DFT results

HSE06 predicts that CaCd2P2 (P-3m1) has a conventional cell volume of 112.3 Å³, a number of formula units Z of 1 and a volume per atom of 22.46 Å³.